Computed values

| Formula | Space group | Theory | Result |
|---|---|---|---|
| ordered Ga0.5Al1.5O3 | R-3, No. 148 | DFT (r2SCAN) | unit cell volume (hexagonal axes, 60 atoms) 526.8 Å³ |
| GeTa2C2Sn | P3m1, No. 156 | MACE-MPA-0 (machine-learned potential) | unit cell volume 101.0 Å³; number of formula units Z 1 |
| LiAg2NbS4 | P-42m | LAK | unit cell volume (8 atoms) 231.7 Å³ |
| CdTl2GeSe4 | I-42m, No. 121 | HSEsol | unit cell volume (16 atoms) 424.2 Å³ |
| ZnSbTe | Pmn21, No. 31 | DFT (PBEsol) | unit cell volume (Z = 2) 153.4 Å³; volume per atom 25.57 Å³ |
| CdPbSeTe | P3m1, No. 156 | r2SCAN+rVV10 | unit cell volume 148.8 Å³; number of atoms in the cell 4 |
| ThOTe | P4/nmm, No. 129 | hybrid DFT (HSE06) | unit cell volume (Z = 2) 146.6 Å³ |
| Zn3CdMgO5 | R3m, No. 160 | MACE-MPA-0+D3(BJ) (machine-learned potential) | unit cell volume (hexagonal axes) 386.6 Å³; number of formula units Z 3 |
| Ni3Co3FeMn | P-4m2, No. 115 | SevenNet-l3i5 (machine-learned potential) | unit cell volume 88.06 Å³; number of formula units Z 1 |
| Fe2BiAlO6 | R3, No. 146 | DFT (PBEsol) | unit cell volume (hexagonal axes) 324.3 Å³; number of atoms in the cell 30 |
| NbCuO3 | C2/m, No. 12 | r2SCAN+rVV10+SOC | unit cell volume 530.8 Å³; number of atoms in the cell 40 |
| In2PtCe | Cmcm, No. 63 | DFT (PBE) | unit cell volume 373.4 Å³; number of atoms in the cell 16 |
| La2LiO3H | Immm, No. 71 | hybrid DFT (HSE06) | unit cell volume (14 atoms) 171.7 Å³ |
| Ni5CoCuMn | Pmmm, No. 47 | SevenNet-0 (machine-learned potential) | unit cell volume 88.78 Å³; number of formula units Z 1; volume per atom 11.10 Å³ |
| In2Hf5N3 | R-3m, No. 166 | DFT (r2SCAN) | unit cell volume (hexagonal axes) 467.2 Å³; number of formula units Z 3; volume per atom 15.57 Å³ |
| Mg2Zn3O5 | C2 | r2SCAN+D3(BJ)-ATM | unit cell volume 234.3 Å³; number of formula units Z 2 |
| InGaF4 | C2/c, No. 15 | hybrid DFT (HSE06) | unit cell volume 358.6 Å³; number of formula units Z 4 |
| Cu5Pt | P2/m, No. 10 | DFT (PBE) | unit cell volume 76.36 Å³; number of atoms in the cell 6 |
| FeCrB2 | I41md, No. 109 | SevenNet-l3i5 (machine-learned potential) | unit cell volume (16 atoms) 132.5 Å³; volume per atom 8.283 Å³ |
| Sn4RuCo | P4/mmm, No. 123 | DFT (PBEsol) | unit cell volume (Z = 1) 120.3 Å³ |
| TaSiC2 | P3m1 | MACE-MPA-0 (machine-learned potential) | unit cell volume 50.28 Å³; number of formula units Z 1 |
| LiPbTiH6 | P42/mmc | DFT (PBE) | unit cell volume (18 atoms) 207.7 Å³ |
| Mn8Ho3Tm | Cm, No. 8 | DFT (PBE) | unit cell volume 399.1 Å³; number of atoms in the cell 24 |
| MnPtSb | F-43m | DFT (r2SCAN) | unit cell volume (Z = 4) 240.2 Å³ |
| BeZnCd4S6 | Cm | DFT (r2SCAN) | unit cell volume (Z = 2) 530.7 Å³ |
| V2RhC | R-3m | r2SCAN+SOC | unit cell volume (hexagonal axes, Z = 3) 136.6 Å³; volume per atom 11.39 Å³ |
| La3Pd4Al7 | C2/m | r2SCAN+rVV10 | unit cell volume (Z = 2) 549.9 Å³; volume per atom 19.64 Å³ |
| Pd3PtNi2Si3 | Amm2, No. 38 | DFT (PBE) | unit cell volume (18 atoms) 247.6 Å³; volume per atom 13.76 Å³ |
| Mg3IrNi2In3 | P-62m | DFT (PBEsol) | unit cell volume 151.4 Å³; number of formula units Z 1 |
| ordered In0.75Al0.25Bi | Pm, No. 6 | DFT (r2SCAN) | unit cell volume 295.0 Å³; number of atoms in the cell 8 |
| ZnIr2NiLi2 | Amm2, No. 38 | DFT (r2SCAN) | unit cell volume 150.7 Å³; number of formula units Z 2 |
| AlNaGeO4 | Pmc21, No. 26 | DFT (r2SCAN) | unit cell volume (28 atoms) 259.0 Å³ |